Computed values

[PET-OMAD-S (machine-learned potential)] TiW3 (Cmmm): volume of the conventional unit cell = 125.5 Å³, number of atoms in the cell = 8
[PBEsol] Ba4B2O6BrCl (P3m1): volume of the conventional unit cell = 278.3 Å³, number of formula units Z = 1